First-principles data

RbNi2AsP (space group P4/nmm, tetragonal) / r2SCAN / E_form: -0.50 eV per atom
Ti-Rh-Ga compound TiRhGa (space group P63/mmc, hexagonal) / r²SCAN+rVV10 / net magnetization: 0.00 μB/atom
Mg3NF3 (space group Pm-3m, cubic), +2.4% equibiaxial strain in (111) / PBEsol / lowest zone-center optical phonon frequency (negative if imaginary): 182.7 1/cm / direction-averaged lattice contribution to the thermal conductivity at 300 K: 12.93 W/m·K / phonon thermal conductivity perpendicular to the c-axis at 300 K: 12.70 W/m·K / lattice thermal conductivity in the c direction at 300 K: 13.37 W/m·K / orientation-averaged phonon thermal conductivity at 300 K for isotopically pure material: 13.14 W/m·K
Pd(BF4)F (space group P-1, triclinic) / r2SCAN / ρ: 4.09 g cm⁻³ / energy above the lowest-energy combination of other phases: -11 meV atom⁻¹ / cohesive energy (E_coh): 4.43 eV per atom
La-Ni-Al compound LaNi4Al (space group Cmmm, orthorhombic) / r2SCAN / ρ: 7.57 g cm⁻³ / energy above the lowest-energy combination of other phases: -17 meV atom⁻¹ / cohesive energy (E_coh): 4.77 eV per atom / D(EF): 0.37 per eV per atom
strontium gold nitride Sr2AuN (space group Cmcm, orthorhombic) / r2SCAN / net magnetization: 0.00 μB/atom
lithium cobalt fluoride LiCoF4 (space group P21212, orthorhombic) / r²SCAN+U / net magnetization: 0.00 μB/atom
PdNiSi2 (space group P21/m), (001) surface, 5.8 Å film / PBEsol / vacuum work function: 4.63 eV